formula, symmetry, method, bulk modulus K [GPa]
Sr3FeN3, "Cmcm, no. 63", r²SCAN, 76
Li4IrO5, "I4/m, no. 87", r²SCAN, 83